DFT results

rhombohedral GeP2Se6 (R3) by HSE06 with spin-orbit coupling where it matters, averaged at 300 K, over all directions → mean hole mass in HSE06 1.37 mₑ